We ran PBE+D3(BJ) on Sn3Ge3Si2 (Pmm2, No. 25) and found that its unit cell volume is 214.9 Å³, its number of atoms in the cell is 8 and its volume per atom is 26.86 Å³. We ran HSE06 on Ni7PtCuRu3 (Pmmm, No. 47) and found that its unit-cell volume (Z = 1) is 140.8 Å³. We ran r2SCAN on Zn2PbO4 (Imma, No. 74) and found that its cell volume V is 343.8 Å³ and its number of formula units Z is 4. When CsCuMg2Te3 (Ama2) is calculated with r2SCAN+rVV10, the unit cell volume (28 atoms) is 928.8 Å³ and the volume per atom is 33.17 Å³. When SnGe3 (P3m1, No. 156) is calculated with PET-OMAD-S (machine-learned potential), the conventional cell volume is 102.7 Å³ and the number of atoms in the cell is 4. When Ca2MnO5H3 (P-1, No. 2) is calculated with r2SCAN+U+rVV10, the unit cell volume is 242.2 Å³ and the number of formula units Z is 2. When Zr2AlSi2 (Immm) is calculated with r2SCAN, the conventional cell volume is 171.7 Å³ and the number of atoms in the cell is 10. When Ce3SnS8 (Pm-3m) is calculated with r2SCAN, the cell volume V is 279.7 Å³ and the number of formula units Z is 1. We ran rev-vdW-DF2 on WMo3O8F8 (Imm2, No. 44) and found that its unit-cell volume (40 atoms) is 522.1 Å³. We ran rSCAN on AlBa2AsO6 (Fm-3m, No. 225) and found that its unit cell volume is 470.1 Å³ and its number of atoms in the cell is 40. We ran r2SCAN+rVV10 on TiS2O8 (C2/m, No. 12) and found that its conventional cell volume is 277.0 Å³, its number of atoms in the cell is 22 and its volume per atom is 12.59 Å³. When FeTeS (Pmn2_1, No. 31) is calculated with r2SCAN, the unit cell volume (Z = 2) is 103.6 Å³ and the volume per atom is 17.26 Å³.